Simulation summary

ZrTiCu (P4/nmm)
functional: SevenNet-l3i5 (machine-learned potential)
C44: 47.26 GPa
VRH Poisson's ratio: 0.364
polycrystalline longitudinal sound velocity: 4.884 km/s
speed of sound (shear waves, polycrystal): 2.258 km/s
θ_D from the mean sound velocity: 293.9 K

β-Hf2O(PO4)2, p-type carriers
functional: r2SCAN + SOC
(PF/τ)_max (300 K): 8.9 ×10¹⁰ W/(m K² s)
(PF/τ)_max (600 K): 16 ×10¹⁰ W/(m K² s)
(PF/τ)_max (900 K): 20 ×10¹⁰ W/(m K² s)

CdZrF6 (R-3)
functional: GGA-PBEsol
remark: doubtful
mean atomic volume: 18.6 A^3/atom

KCu3S2 (C2/m)
functional: revPBE+D3
E_form: -0.45 eV per atom

ZrW2S4Se2 (P-3m1)
functional: rMS-RPBEl
remark: doubtful: it includes the strain energy of another functional's geometry
E_form: -0.59 eV per atom

Pd8PtIn2 (C2/m)
functional: r²SCAN
shortest Pd–In bond length: 2.70 Å
shortest Pd–Pt bond length: 2.70 Å
d_NN(Pd–Pd): 2.76 Å

ordered ZrS1.5Se0.5 (Pmn21), two-dimensional crystal, 1L
functional: rVV10
cleavage energy E_cl: 0.35 J m-2

Ni3V2O8 (Cmce), temperature: 600 K
functional: r2SCAN+U
phonon thermal conductivity (κ_ph): 5.8 W m⁻¹ K⁻¹
k_L (no isotope scattering): 5.9 W m⁻¹ K⁻¹
phonon thermal conductivity κ_ph in grains of size 100 nm: 4.2 W m⁻¹ K⁻¹
phononic thermal diffusivity: 1.6 mm²/s
C_V: 3.54 MJ/(m³ K)
anharmonic phonon linewidth as a percentage of phonon frequency (weighted by heat capacity): 3.3

CaNi2P4 (Fddd)
functional: PBEsol+DMFT at 600 K with a fixed double counting, paramagnetic
energy gap from paramagnetic DMFT: 0.0 eV
DFT+DMFT mass enhancement factor: 1.16
Sommerfeld parameter γ per f.u. in dynamical mean-field theory (DMFT): 6.6 mJ/(mol K²)
largest unscreened (instantaneous) local moment along one axis within DMFT: 0.97 μ_B
largest long-lived local moment along one axis in paramagnetic DMFT: 0.06 μ_B

monolayer MoTeS stacked on monolayer Bi2Te2S
functional: HSE06 with r2SCAN's spin-orbit shift
calculated energy gap of MoTeS: 1.49 eV

WS2 monolayer in contact with Ta(100)
functional: r2SCAN+rVV10
remark: the sheet didn't stay whole
unrelaxed interfacial cleavage energy: 2.431 J m-2
interfacial spacing: 2.195 Å
WF of the contact: 3.920 eV
ΔE_vac on adding the sheet: 0.568 eV

ordered Sr0.75Ba0.25S (Pm-3m)
functional: r²SCAN
min. optical phonon freq. at Γ (imag. as negative): 73.28 cm-1
direction-averaged optical dielectric constant: 4.305
directionally averaged long-wavelength refractive index: 2.075
Δn (n_e − n_o): 0.000

Li4MoO5 (P-1)
functional: r²SCAN
bulk modulus: 87 GPa

RuAl2(111) with a TeO2(101) overlayer, fit 3
functional: r2SCAN+rVV10
separation work: 2.75 J m-2
smallest cross-interface atomic separation: 1.78 Å
interfacial dipole energy: -0.0226 eV

Ba3In2Sn3 (Cmcm)
functional: r2SCAN+SOC
near-Fermi-level density of states (DOS, window half-width ≈ 0.4 eV): 0.349 states/eV per atom

Ra2AgF6 (Cmce)
functional: r²SCAN
total magnetic moment per atom: 0.11 μB/atom

CoRhGaAl (F-43m)
functional: r²SCAN
rigidity modulus: 86.7 GPa
elastic modulus: 225 GPa
negative ratio of transverse to axial strain: 0.30
calculated density: 8.50 g/cm^3
bulk modulus: 188 GPa
Ranganathan–Ostoja-Starzewski anisotropy index: 0.66

Na8Ga2O7 (P21/c), interstitial O, in the growth that favours it most
functional: r2SCAN with HSE06 band edges
formation energy with the Fermi level at midgap: 1.26 eV

Zr6CN2 (P-31m)
functional: r²SCAN
real part of the dielectric function at 633 nm: 2.7
Im(ε) at 633 nm: 16

amorphous In-Sn-Ga-O (cation ratio In:Sn:Ga = 53:33:14)
functional: r2SCAN+rVV10
remark: a learned potential made the glass
mass density (ρ): 6.551 g/cm^3
Young's modulus E: 107.922 GPa
mean cation coordination number: 5.579
mean nearest-neighbour bond distance: 2.093 Å
formation energy E_f: -1.796 eV per atom

amorphous AlZrSiHfOx (Al:Zr:Si:Hf = 46:30:15:9)
functional: r2SCAN+rVV10
remark: a learned potential made the glass
electronic dielectric constant: 3.47
ε_s: 13.6

MgNi3Si6 (R-3m)
functional: r²SCAN
unscreened free-carrier plasma energy ħω_p: 5.31 eV
lowest principal unscreened plasma frequency: 4.59 eV
lowest bulk plasmon energy: 19.21 eV
solar absorptance of an opaque sample: 48 %
visible transmittance T_vis at a film thickness of 10 nm: 28 %
hyperbolic spectral bandwidth Δ(ħω): 0.00 eV

W2Ni2Pd3 (Immm)
functional: r²SCAN
total magnetic moment per atom: 0.00 μB/atom

Sc3RhPd2Sn3 (P-62m)
functional: HSE06
calculated E_g: 0.00 eV

CoPd3O6 (Cmmm)
functional: r2SCAN+U
E_hull: 0.0 meV per atom
calculated density: 7.20 g/cm^3

Ba2SrYS4 (P2/m)
functional: r2SCAN+rVV10
bare plasma frequency ω_pl: 3.33 eV
rms electron group velocity at E_F: 6.98 ×10⁵ m/s
ρ·λ: 31.1 ×10⁻¹⁶ Ω m²
minimum plasma frequency: 3.11 eV
maximum plasma energy ħω_p: 3.50 eV
ρ_0λ along the best axis: 28.7 ×10⁻¹⁶ Ω m²

Sr3IrO6 (P21/c)
functional: r2SCAN+rVV10
bulk modulus: 119 GPa

m-HfO2, N_O-Y_Hf complex
functional: PBE0
remark: the host may rearrange around N_O–Y_Hf(+5); N_O–Y_Hf(+5) may not be converged
ε(4+/5+) − E_v: 0.80 eV

V3O2F5 (Immm), at 600 K
functional: r2SCAN+U
upper cut-off frequency enclosing 50% of the integrated spectral thermal conductivity κ(ω): 52 cm-1
upper cut-off frequency enclosing 90% of the integrated spectral thermal conductivity κ(ω): 209 cm-1

Li2CrTc3O8 (R3m)
functional: r2SCAN+U
Pugh ratio (K/G): 2.06
longitudinal sound velocity v_L: 6.95 km/s
transverse sound velocity: 3.77 km/s
mean sound velocity v_m: 4.21 km/s
Debye temperature: 576 K
minimum lattice thermal conductivity κ_min: 1.7 W m⁻¹ K⁻¹

Ir(110) with a Ti(10-11) overlayer
functional: r2SCAN+rVV10
separation work: 6.78 J m-2
smallest cross-interface atomic separation: 2.38 Å
Φ(Ti) − Φ(Ir): -1.03 eV

PdSnS2Te (C2/m)
functional: r2SCAN+rVV10
electron band mass: 0.31 mₑ